## HfMgTi$_{2}$As$_{2}$ [I4mm, tetragonal]
r²SCAN results
unit-cell volume (12 atoms): 211.7 Å³
volume per atom: 17.64 Å³

## Na$_{3}$TeF [Pm$\bar{3}$m, cubic]
r2SCAN+D4 results
cell volume V (5 atoms): 100.3 Å³
volume per atom: 20.06 Å³

## Ag2Au2Sn [Cm]
r²SCAN results
unit-cell volume: 185.7 Å³
number of formula units Z: 2

## norsethite barium magnesium carbonate [R$\bar{3}$c, rhombohedral]
r²SCAN results
unit cell volume (hexagonal axes, 60 atoms): 732.6 Å³

## LaAg$_{2}$Si$_{2}$ [Fmmm, orthorhombic]
MS0 results
unit cell volume: 387.0 Å³
number of formula units Z: 4
volume per atom: 19.35 Å³

## MgAlSb [Cm, monoclinic]
r2SCAN+rVV10 results
volume of the unit cell: 1215 Å³
number of atoms in the cell: 48

## Zn$_{3}$SiO$_{5}$ [P4/nmm, tetragonal]
GGA-PBE results
unit cell volume: 198.0 Å³
number of formula units Z: 2

## RbMgRhCl$_{6}$ [P312, trigonal]
r²SCAN results
unit cell volume (9 atoms): 254.6 Å³

## Sr$_{2}$Zn$_{2}$OSe$_{2}$F$_{2}$ [I4/mmm, tetragonal]
SevenNet-l3i5 (machine-learned potential) results
unit cell volume: 326.8 Å³
number of formula units Z: 2

## Pb$_{3}$UO$_{6}$ [Pnma, orthorhombic]
r²SCAN results
cell volume V (Z = 8): 1410 Å³

## ilmenite NiTiO3 [R-3]
GGA-PBEsol results
remark: not the ground state
conventional cell volume (hexagonal axes, Z = 6): 293.7 Å³
volume per atom: 9.790 Å³

## Bi2As2S3 [R-3m]
optB86b-vdW results
volume of the unit cell (hexagonal axes): 517.6 Å³
number of atoms in the cell: 21

## tetragonal CePdAl$_{3}$
GGA-PBEsol results
unit cell volume: 191.8 Å³
number of formula units Z: 2
volume per atom: 19.18 Å³

## half-Heusler ZrCoSb
B3LYP results
conventional cell volume (Z = 4): 228.4 Å³
volume per atom: 19.03 Å³

## Nb3AsP2 [P-6m2]
HSE results
unit-cell volume (6 atoms): 97.20 Å³

## CoCu3Ni [Cm]
HSE results
remark: doubtful: the cell isn't fully relaxed
conventional cell volume (Z = 2): 121.0 Å³
volume per atom: 12.10 Å³

## Zr$_{6}$NbN$_{8}$ [Fm$\bar{3}$m, cubic]
r²SCAN results
conventional cell volume (Z = 4): 747.6 Å³

## In$_{4}$N$_{2}$PAs [I$\bar{4}$2m, tetragonal]
r²SCAN results
volume of the unit cell (16 atoms): 332.6 Å³

## Cu$_{2}$IBr [I$\bar{4}$2d, tetragonal]
r2SCAN+rVV10 results
volume of the unit cell: 390.6 Å³
number of formula units Z: 4

## CoTaTe$_{3}$ [P2$_{1}$/m, monoclinic]
r2SCAN+rVV10 results
unit cell volume: 258.5 Å³
number of atoms in the cell: 10

## Hg4SiS6 [Cc]
SevenNet-l3i5 (machine-learned potential) results
unit-cell volume (44 atoms): 1099 Å³

## Na3Ti6O14 [Pm]
r²SCAN results
volume of the conventional unit cell (23 atoms): 293.0 Å³

## Mn$_{2}$SBr$_{2}$ [Cmcm, orthorhombic]
r2SCAN+rVV10 results
unit cell volume (20 atoms): 517.0 Å³

## Y$_{3}$InGa$_{2}$N$_{6}$ [Cm, monoclinic]
r²SCAN results
cell volume V: 305.6 Å³
number of formula units Z: 2